Q: What does DFT-r2SCAN give for Ru2TaSi (P4/mmm) (same cell size and shape as WRu2Si)?
A: The resistivity times mean free path, ρλ (in the basal plane) is 5.827 10⁻¹⁶ Ω m² and the resistivity times mean free path, ρλ (along c) is 14.20 10⁻¹⁶ Ω m².

Q: What does DFT-r2SCAN give for YScHf (I4mm)?
A: The resistivity times mean free path, ρλ (in the basal plane) is 10.66 10⁻¹⁶ Ω m² and the resistivity times mean free path, ρλ (along c) is 27.89 10⁻¹⁶ Ω m².